Computed values

According to r²SCAN, Sn2Ti4BN in P-3m1 has a volume of 15 Å³/atom.

At the r²SCAN+U level, SnMnMg2O6 in R3 (at 600 K) shows a lattice thermal conductivity (a) of 6.2 W/(m K), a lattice thermal conductivity (b) of 6.2 W/(m K) and a lattice thermal conductivity (c) of 6.5 W/(m K).

At the G0W0+BSE level, BaSr3O8 in Fmmm (-2% uniaxial strain along [001]) shows a binding energy of the lowest direct exciton of 1.938 eV and a refractive index at 589 nm with excitons of 1.719.

At the r²SCAN+rVV10 level, InErCaCl6 in P-31c shows a hole mass (in the ab plane) of 1.2 m_e and a hole mass (along c) of 0.87 m_e.

At the r²SCAN+rVV10 shifted to the HSE06 gap level, Y2Se3 in C2/m shows a refractive index at 589 nm (at 9° from c) of 2.73, a refractive index at 589 nm (along b) of 2.76 and a refractive index at 589 nm (nearly perpendicular to the bc plane) of 2.77.

According to HSE06+D3(BJ), monoclinic CBr4 in C2/c (at 2 GPa) (remark: without LO-TO splitting) has a highest zone-center phonon frequency of 706 cm-1.

According to r²SCAN+rVV10, 1L-SnSe contacted by TiN (100) (remark: the sheet didn't stay whole) has a unrelaxed work of separation of 1.02 J/m², a spacing of 2.83 Å, a work function of the contact of 2.83 eV and a change of vacuum level on adding the sheet of 0.496 eV.

At the r²SCAN+SOC level, MoMn5Co6 in Immm shows a magnetic anisotropy constant of 0.048 MJ/m³, a magnetic anisotropy energy of 0.0039 meV per magnetic atom and a spin magnetisation of 1.88 T.